DFT results

monolayer HfS2 on RuO2(110) was studied in r²SCAN+rVV10, where its Wad (unrelaxed) equals 0.329 J/m2, its vertical distance between the monolayer and the surface equals 2.43 Å, its WF of the contact equals 5.50 eV and its vacuum level change (sheet-covered minus bare surface) equals 0.0236 eV.
the titanium technetium oxide TiTcO4 in #109 was studied in HSE06, where its net magnetic moment μ equals 0.00 μ_B/atom.
Within r²SCAN, the Sr-Rh-Ga compound SrRh2Ga3 in #63 is found to have a Rh 4d electron count per atom (filled states) of 8.4, a centroid of the occupied Rh 4d PDOS (EF = 0) of -2.65 eV, a Ga 4s electron count per atom (filled states) of 1.1, a centroid of the occupied Ga 4s PDOS (EF = 0) of -6.92 eV, a Ga 4p electron count per atom (filled states) of 2.2 and a centroid of the occupied Ga 4p PDOS (EF = 0) of -3.20 eV.
Bi4Sb2S3 in #164 (+2.25% biaxial strain in the (0001) plane) was studied in DD-r²SCANH, where its calculated bandgap energy equals 0.63 eV.
Within r²SCAN+U, the strontium lanthanum manganese oxide Sr3LaMn4O10 in #6 is found to have an elastic stiffness C11 of 178 GPa, an elastic stiffness C12 of 72.9 GPa, an elastic stiffness C13 of 71.4 GPa, an elastic stiffness C22 of 257 GPa, an elastic stiffness C23 of 78.7 GPa and an elastic stiffness C33 of 181 GPa.
the barium ruthenium iron oxide BaRuFeO6 in #149 was studied in PBEsol+SOC (remark: doubtful), where its net magnetic moment μ equals 0.01 μ_B/atom.
CsRbSe in Pnma was studied in r²SCAN+rVV10 shifted to the HSE06 gap, where its static refractive index n(0) equals 1.95, its optical dielectric constant equals 3.81, its real part of the complex refractive index at 589 nm equals 2.05, its optical anisotropy Δn in the long-wavelength limit equals 0.020, its birefringence at a wavelength of 589 nm equals 0.027 and its constringence equals 12.
the calcium platinum gallium silicide Ca2Pt3GaSi4 in #115 was studied in r²SCAN, where its plasma frequency ωp equals 5.28 eV, its root-mean-square Fermi velocity equals 7.40 ×10⁵ m/s, its bulk resistivity × electron mean free path equals 13.4 ×10⁻¹⁶ Ω m², its smallest principal plasma frequency equals 3.84 eV, its ωp,max equals 5.86 eV and its ρ × λ (best axis) equals 11.2 ×10⁻¹⁶ Ω m².
TlHg6Se4Br5 in #87 was studied in r²SCAN+rVV10, where its band gap pressure coefficient equals -22.2 meV/GPa, its calculated slope of Eg versus the natural logarithm of volume equals 0.57 eV, its calculated derivative of the smallest direct gap with respect to ln V equals -0.50 eV and its K equals 25.5 GPa.
Within GGA-PBEsol, Hg6SeTe5 in #25 (remark: without LO-TO splitting) is found to have a top zone-centre optical mode of 159 cm^-1.
Within N12-SX, Rb4HIBr2 in #10 (remark: doubtful) is found to have a me* of 1.00 m0.
Within r²SCAN, the silver mercury fluoride AgHgF4 in #140 is found to have an Ag c-axis RMS displacement at 298 K of 0.086 Å, a r.m.s. amplitude of thermal vibration of Ag transverse to the c-axis at T = 298 K of 0.104 Å, a Hg c-axis RMS displacement at 298 K of 0.096 Å, a r.m.s. amplitude of thermal vibration of Hg transverse to the c-axis at T = 298 K of 0.090 Å, a F c-axis RMS displacement at 298 K of 0.130 Å and a r.m.s. amplitude of thermal vibration of F transverse to the c-axis at T = 298 K of 0.124 Å.
Within r²SCAN, SrY2O4 (strontium yttrium oxide) in #63 is found to have a u_rms(Sr) along a at 298 K of 0.073 Å, an rms displacement u_rms of Sr along [010] at T = 298 K of 0.078 Å, a Sr c-axis RMS displacement at 298 K of 0.095 Å, a u_rms(Y) along a at 298 K of 0.067 Å, an rms displacement u_rms of Y along [010] at T = 298 K of 0.064 Å and an Y c-axis RMS displacement at 298 K of 0.069 Å.
Within HSE06, Ru2CuAl3 in P3m1 is found to have a calculated bandgap energy of 0.00 eV.
Pd2Si(10-10) on a PbS(100) substrate was studied in r²SCAN+rVV10, where its shortest nearest-neighbour distance across the interface equals 2.32 Å.
the Mg-Cu-Au compound Mg2CuAu3 in #65 was studied in r²SCAN, where its E_form equals -0.42 eV/atom.
the Mg-Cu-Zn compound MgCu6Zn6 in #71 was studied in r²SCAN, where its interband ε2 at 3 eV equals 8.2 and its interband ε2 at 5 eV equals 4.3.
the yttrium neptunium chloride YNpCl6 in #5 was studied in HSE06, where its calculated bandgap energy equals 3.58 eV.
Within r²SCAN with HSE06 band edges, Mg on Dy's site in Dy2OS2 in P21/c (site 4e at 0.08 0.14 0.32, in the growth that favours it most) (remark: further charges may be stable) is found to have a defect formation enthalpy with the Fermi energy at midgap of 0.51 eV.
Within r²SCAN+rVV10, Rb2TcI4Br2 in C2/m is found to have a Br 4p electron count per atom (filled states) of 5.4 and a barycentre of the filled part of the Br 4p band referenced to the valence band edge Ev of -2.21 eV.
CsY(SeO3)2 in #205 was studied in r²SCAN shifted to the HSE06 gap, where its direct absorption onset at α = 10 μm⁻¹ equals 6.17 eV, its direct optical absorption coefficient α at λ = 589 nm equals 0.00 per μm and its maximum theoretical PV efficiency for a 0.5-micrometer-thick absorber (direct absorption only) equals 0.0 %.
Within r²SCAN, the Ba-Mg-Pt-Ga compound BaMgPtGa2 in #44 is found to have a Ga 4p electron count per atom (filled states) of 2.6 and a centroid of the occupied Ga 4p PDOS (EF = 0) of -2.38 eV.
Within r²SCAN+rVV10 shifted to the HSE06 gap, C18H30CoN8O10 in #2 is found to have a n(589 nm) at 14° from c of 1.51, an index of refraction at 589 nm along a principal axis tilted 16° from b of 1.72 and a n(589 nm) at 29° from the a axis of 1.98.
the actinium nickel rhenium oxide AcNiReO6 in #149 was studied in r²SCAN+U shifted to the HSE06 gap, where its calculated absorption edge offset above Eg equals 0.06 eV, its direct absorption onset at α = 10 μm⁻¹ equals 3.05 eV, its direct optical absorption coefficient α at λ = 589 nm equals 0.00 per μm and its maximum theoretical PV efficiency for a 0.5-micrometer-thick absorber (direct absorption only) equals 13.2 %.
Hf3Si in Pm-3m was studied in r²SCAN, where its crystallographic density Dx equals 12.17 g/cc, its avg. NN distance rNN equals 3.007 Å, its unit-cell parameter a equals 4.252 Å and its mean distance between the hafnium site and the 12 closest atoms equals 3.007 Å.
Within r²SCAN + SOC, electrons in the conduction band of Ti3O5(SeO3) in #1 is found to have a thermopower S with 1e+18 carriers/cm³ at room temperature of -599 uV/K, a thermopower S with 1e+19 carriers/cm³ at room temperature of -402 uV/K, a thermopower S with 1e+20 carriers/cm³ at room temperature of -214 uV/K and a thermopower S with 1e+21 carriers/cm³ at room temperature of -84 uV/K.
Within r²SCAN, a-HfO2 with a BaTc overlayer (remark: a learned potential made the glass; this method failed a lab check: effective work function on HfO₂) is found to have an effective gate work function φm,eff of 3.263 eV.
Zr4NbC5 in C2/m was studied in r²SCAN, where its volume equals 12.7 Å³/atom.
LiZnVO4 (lithium zinc vanadate) in #74 was studied in r²SCAN, where its electron effective mass me* along the a direction equals 4.2 m0, its effective mass of electrons along the crystallographic b axis equals 6.1 m0 and its electron effective mass me* along the c direction equals 9.1 m0.
the thallium calcium yttrium chloride TlCaYCl6 in #163 was studied in HSE06, where its calculated bandgap energy equals 5.32 eV.
EuAl2CmO6 in #44 was studied in r²SCAN, where its europium site moment equals 6.05 Bohr magnetons and its site-projected magnetic moment of curium equals 6.38 Bohr magnetons.
Within r²SCAN, Ca2Sn3O8 in P63mc (remark: signs depend on the cell's orientation) is found to have a r33 (electronic contribution) of 0.92 pm/V, a r13 (electronic contribution) of -0.05 pm/V and a r51 (electronic contribution) of -0.06 pm/V.